Within r2SCAN+rVV10, GaSbS [#36] is found to have an energy above hull of 98 meV/atom, a cohesive energy of 3.39 eV/atom, a states at Fermi level of 0.14 per eV per atom, an unenhanced Sommerfeld coefficient of 0.99 mJ/(mol K²), a density of 4.87 g/cm³ and a formation energy with spin-orbit coupling of -0.417 eV/atom.
Within r²SCAN, ZrTi$_2$Pd$_4$P$_4$ [#6] is found to have an energy above hull of 31 meV/atom, a cohesive energy of 5.05 eV/atom, a states at Fermi level of 0.16 per eV per atom, an unenhanced Sommerfeld coefficient of 4.1 mJ/(mol K²) and a density of 7.03 g/cm³.
Within r2SCAN+U, Ag$_3$Ni$_3$PtO$_8$ [#12] is found to have an energy above hull of 44 meV/atom, a states at Fermi level of 0.23 per eV per atom, an unenhanced Sommerfeld coefficient of 8.2 mJ/(mol K²), a density of 7.25 g/cm³ and a formation energy with spin-orbit coupling of -0.743 eV/atom.
Ag$_4$Au$_4$Te [#139] was studied in r²SCAN, where its energy above hull equals 92 meV/atom, its cohesive energy equals 3.04 eV/atom, its states at Fermi level equals 0.31 per eV per atom, its unenhanced Sommerfeld coefficient equals 6.48 mJ/(mol K²), its density equals 13.4 g/cm³ and its formation energy with spin-orbit coupling equals 0.014 eV/atom.